DFT results

Task: estimate the DFT (LDA) result for antiperovskite Sc3InB (space group Pm-3m).
Answer: conventional cell volume (5 atoms) 96.67 Å³

Task: estimate the DFT-PBEsol result for SnHg₃ (space group C2/m).
Answer: unit cell volume 193.7 Å³, number of formula units Z 2 and volume per atom 24.21 Å³

Q: What does DFT (LDA) give for SiGe (space group Fmmm)?
A: The cell volume V is 354.3 Å³ and the number of atoms in the cell is 16.

Q: What does DFT-r2SCAN give for GaLi₂O₂F (space group P3̄m1)?
A: The unit cell volume (Z = 1) is 51.43 Å³.

Q: What does DFT-PBEsol give for InNb₂C MAX phase (space group P6₃/mmc)?
A: The unit cell volume (8 atoms) is 123.3 Å³.

Task: estimate the DFT-PBEsol result for Zn2InAl2 (space group I4/mmm).
Answer: unit cell volume (10 atoms) 181.2 Å³

Q: What does DFT-r2SCAN give for Ag₂P₃ (space group C2/m)?
A: The unit cell volume (20 atoms) is 391.4 Å³ and the volume per atom is 19.57 Å³.

Q: What does DFT-r2SCAN give for MgBi₃Ba₄O₁₂ (space group Im3̄m)?
A: The conventional cell volume is 614.4 Å³ and the number of formula units Z is 2.